First-principles data

* crystalline Ni gate on a-HfO2, interfacial oxygen 4.5 nm⁻²: r2SCAN with HSE06 band edges (remark: a learned potential made the glass; doubtful) barrier height ΦBp 2.565 eV
* Cd3W gate on a-SiO2: r2SCAN with HSE06 band edges (remark: a learned potential made the glass; doubtful) barrier height ΦBp 5.482 eV
* crystalline NbTaN2 on amorphous ZrO2 with 4.5 O/nm² between them: r2SCAN with HSE06 band edges (remark: a learned potential made the glass; doubtful) barrier height ΦBp 3.28 eV
* PdZr gate on a-HfO2: r2SCAN with HSE06 band edges (remark: a learned potential made the glass; doubtful) barrier height ΦBp 4.371 eV